Simulation summary

Formula	Space group	Method	Result
MgHfAu$_{2}$	Fm$\bar{3}$m, No. 225	r2SCAN meta-GGA	D(E$_{F}$) with spin-orbit interaction 0.50 per eV per atom
BaGa$_{2}$GeO$_{6}$	R$\bar{3}$, No. 148	DFT (PBEsol)	bulk modulus B 112 GPa